First-principles data

1. monoclinic KZr(HPO$_4$)(PO$_4$) [P2/c], missing potassium atom, lattice site 2e (0, 0.02, 0.25), growth environment where the defect forms most readily: r2SCAN with HSE06 band edges (remark: further charges may be stable) E$_{form}$ (E$_F$ at midgap) 0.08 eV
2. Pb2Ti3O8 [C2/m], Ti vacancy, site 4h at 0 0.26 0.5, in the growth that favours it most: r2SCAN+rVV10 with HSE06 band edges (remark: further charges may be stable) E$_{form}$ (E$_F$ at midgap) -0.08 eV